DFT results

compound	symmetry	method	volume after relaxation with a machine learning potential [A^3/atom]	formation energy from a machine learning potential at its own optimized geometries [eV per atom]	MLIP energy above competing phases (MLIP-relaxed structures) [meV per atom]
NbSc3As4	P4/mmm, #123	the learned potential PET-MAD, at its own relaxed structure and not DFT's	19.76	-1.282	117
NiReSi	P-62m, #189	the learned potential PET-OMATPES, at its own relaxed structure and not DFT's	12.14	-0.349	35